With DFT (LDA), we obtain for Ga₂Al₂BP₅ in R3m a volume of the conventional unit cell (hexagonal axes) of 546.0 Å³ and a number of formula units Z of 3.